Computed values

Cd3Cu2O5 [#71]
functional: r2SCAN+U
net magnetization: 0.0 μ_B/atom

GaO3Ti4 [#8]
functional: r²SCAN
remark: the magnetic order is undecided
net magnetization: 0.1 μ_B/atom

Na2CeInTe4 [P2/m]
functional: r2SCAN+rVV10
net magnetization: 0.0 μ_B/atom

ClI3Tc [#12]
functional: r2SCAN+rVV10
net magnetization: 0.0 μ_B/atom

CaCoGe2Mn [#119]
functional: LDA
net magnetization: 0.4 μ_B/atom

GaLiSn [#186]
functional: r²SCAN
net magnetization: 0.0 μ_B/atom

MnSi2Zr6 [#189]
functional: r²SCAN
net magnetization: 0.2 μ_B/atom

thortveitite-type indium digermanate [#12]
functional: r2SCAN+rVV10
net magnetization: 0.0 μ_B/atom

AsLa3Sn [#62]
functional: r2SCAN+rVV10
net magnetization: 0.2 μ_B/atom

BaI6MgNa2 [#4]
functional: r²SCAN
net magnetization: 0.0 μ_B/atom

FeH6N2O4P [#62]
functional: r2SCAN+U
net magnetization: 0.0 μ_B/atom

BaCaFeSe3 [#63]
functional: r2SCAN+rVV10
net magnetization: 0.0 μ_B/atom

HfMoO6Zr [#1]
functional: r²SCAN
net magnetization: 0.2 μ_B/atom

C9H10CuN6O [#2]
functional: r2SCAN+rVV10
net magnetization: 0.0 μ_B/atom

chromic fluoride [#167]
functional: r2SCAN+U
net magnetization: 0.0 μ_B/atom

LaMoO3 [#167]
functional: r2SCAN+U
net magnetization: 0.0 μ_B/atom

S5Te3V2W2 [#156]
functional: r2SCAN+D3(BJ)
net magnetization: 0.2 μ_B/atom

MgSTeZn [#156]
functional: r2SCAN+rVV10
net magnetization: 0.0 μ_B/atom

Pt6TaV [#123]
functional: r²SCAN
net magnetization: 0.3 μ_B/atom

Cr2FePd8 [#12]
functional: r²SCAN
net magnetization: 0.0 μ_B/atom

Ni5Cu3 [R-3m]
functional: r²SCAN
net magnetization: 0.3 μ_B/atom

BiCu2O7Sr2Y [#46]
functional: r²SCAN
net magnetization: 0.0 μ_B/atom

Mo4Mn2Zn3C3 [C2/c]
functional: r²SCAN
net magnetization: 0.4 μ_B/atom

FeKO8Ti3 [#8]
functional: r2SCAN+U
net magnetization: 0.0 μ_B/atom

Co4Rh4W [#8], +1% biaxial strain in the (100) plane
functional: HSE06
net magnetization: 1.0 μ_B/atom

La2SiO5 [P21/c]
functional: r²SCAN
net magnetization: 0.0 μ_B/atom

Rb2HgO2 [I4/mmm]
functional: r²SCAN
net magnetization: 0.0 μ_B/atom

F6FeMgSn [#5]
functional: r2SCAN+U
net magnetization: 0.4 μ_B/atom

IrLaO6Sb [#162]
functional: HSE06
net magnetization: 0.1 μ_B/atom

CaF6U [#225]
functional: r2SCAN+U
net magnetization: 0.2 μ_B/atom

CuGa2SbTe2 [#119]
functional: r²SCAN
net magnetization: 0.0 μ_B/atom

PtRu [#166]
functional: OFR2
net magnetization: 0.0 μ_B/atom